DFT results

BaAg2Au (space group R3m) / r2SCAN / average net Bader charge per Ba atom 1.33 e / average net Bader charge per Ag atom -0.26 e / average net Bader charge per Au atom -0.81 e
chromium diboride/zinc telluride (001) interface / r²SCAN with HSE06 band edges (remark: this method failed a lab check: a barrier's change between two contacts on one III–V crystal; this method failed a lab check: a barrier's change between two nitrides or other such compounds on Si or Ge) / Schottky barrier Φ_n 1.10 eV / Schottky barrier Φ_p 0.86 eV
Li2BeSiO4 (space group Pc) / r2SCAN (remark: signs depend on the cell's orientation) / SHG coefficient d11 -0.48 pm/V / SHG coefficient d31 0.15 pm/V / SHG coefficient d32 -0.08 pm/V / SHG coefficient d12 -0.02 pm/V / SHG coefficient d33 -0.01 pm/V / SHG coefficient d13 0.01 pm/V
CuIr2O5 (space group Cmmm, no. 65) / r2SCAN / largest local moment 0.44 Bohr magnetons / volume magnetization μ_0M 0.00 T / magnitude of the spin polarisation of the Fermi-level density of states 0.00 %
V2Ni3B2 (space group Cmmm) / r2SCAN / N(E_F) 0.78 per eV per atom
lithium tantalate (space group R-3c, no. 167) / r²SCANh / magnetic moment per atom 0.00 Bohr magnetons per atom
AsIn6N5 (space group Cm, no. 8), neutral H interstitial, 36-atom cell / PBEsol / computed energy gap between occupied and unoccupied states 0.000 eV
CrS2 (space group I-42d) / HSE06 / maximum atom-resolved spin moment 2.589 Bohr magnetons
black phosphorus, migration of the P vacancy, path: the easiest that leads in all three directions / r²SCAN+rVV10 on a learned potential's paths / energy barrier for 3D migration 2.65 eV
chalcopyrite silver gallium telluride, Hg substitutional on Ga, 1 in 8 / HSE06 / energy of substitution 1.35 eV
CdGaSSb(11-20) (space group R3m, no. 160), CdGaSSb termination above CdGaSSb / r²SCAN+rVV10 / perpendicular relaxation of the outermost cadmium atoms away from the slab's central plane -0.58 Å / perpendicular relaxation of the outermost gallium atoms away from the slab's central plane -0.46 Å / perpendicular relaxation of the outermost antimony atoms away from the slab's central plane 0.42 Å / perpendicular relaxation of the outermost sulfur atoms away from the slab's central plane -0.08 Å
K3NaHg2F9 (space group P-3m1) / HSE06 / computed bandgap E_g for a single spin orientation 4.37 eV